First-principles data

formula; space group; method; result
Y2Co2C3; P-4m2; r2SCAN; energy of formation -0.15 eV/atom
monoclinic BaOsO4I; C2/m; r²SCAN+rVV10; "nearest neighbours (Os–O) 1.74 Å; nearest neighbours (Ba–O) 2.67 Å; nearest neighbours (Ba–I) 3.52 Å"
Pm-3m TiRu(100) on R-3m CaGa2As2(11-20); -; r²SCAN+rVV10; "shortest distance across 2.45 Å; interface dipole 0.104 eV"
CsKZnSn; P21/m; HSE06; theoretical band gap 0.42 eV